Calculated properties

When BaPb2Te3 (space group P-3m1) is calculated with PET-MAD-S 1.6 (machine-learned potential), the conventional cell volume (Z = 2) is 452.0 Å³.
When cubic perovskite TlCaF3 is calculated with r2SCAN (remark: doubtful: two programs disagree under PBEsol), the conventional cell volume is 88.22 Å³ and the number of formula units Z is 1.
We ran r²SCAN+D4 on AlSbO3(SeO3) (space group P3) and found that its conventional cell volume is 102.3 Å³ and its number of formula units Z is 1.
When Ta2Al (space group I4/mmm) is calculated with PET-MAD-S 1.6 (machine-learned potential), the conventional cell volume (Z = 2) is 104.3 Å³.
When BaCu2TiS4 (space group I222) is calculated with N12, the conventional cell volume is 357.0 Å³ and the number of formula units Z is 2.
We ran B3LYP on Th3Si2 (space group P4/mbm) and found that its conventional cell volume (10 atoms) is 268.4 Å³.
We ran r2SCAN on BaPdZnGa (space group Cm) and found that its conventional cell volume is 196.9 Å³, its number of atoms in the cell is 8 and its volume per atom is 24.61 Å³.
When Nb3Co (space group Pm-3n) is calculated with LDA, the conventional cell volume (Z = 2) is 123.4 Å³.
We ran LDA on niobium phosphide (space group P63/mmc) and found that its conventional cell volume (Z = 2) is 61.33 Å³.
We ran r2SCAN on Ba3Ir7Zn4In4 (space group Cmmm) and found that its conventional cell volume (Z = 2) is 733.7 Å³.
When In3O4F (space group C2/m) is calculated with r²SCAN+rVV10, the conventional cell volume is 193.8 Å³ and the number of formula units Z is 2.
When In3SnGeBiAs2 (space group R3m) is calculated with r2SCAN, the conventional cell volume (hexagonal axes) is 743.5 Å³ and the number of atoms in the cell is 24.
When ordered Sc0.5In0.5N (space group P4/mmm) is calculated with PBEsol, the conventional cell volume (4 atoms) is 47.51 Å³.
When Cs2RbCaF5 (space group Immm) is calculated with r2SCAN, the conventional cell volume (18 atoms) is 402.3 Å³ and the volume per atom is 22.35 Å³.
When Ni2Sn3 (space group P-3m1) is calculated with HSE06, the conventional cell volume (5 atoms) is 93.32 Å³.
We ran PBE+D3(BJ) on BiSn (space group Fm-3m) and found that its conventional cell volume is 250.5 Å³ and its number of atoms in the cell is 8.